First-principles data

[r2SCAN+rVV10] SrF₂(111) (Fm3̄m)/Fe(111) (Im3̄m) interface (remark: an idealized interface; this method failed its lab check): clamped-ion inverse interface capacitance = -0.9 m²/F, clamped-ion equivalent oxide thickness change ΔEOT = -0.3 angstrom
[r2SCAN+rVV10] ScAlN₂(110) (Pmc2₁)/NiAl(110) (Pm3̄m) interface (remark: an idealized interface; this method failed its lab check): clamped-ion inverse interface capacitance = -0.3 m²/F, clamped-ion equivalent oxide thickness change ΔEOT = -0.1 angstrom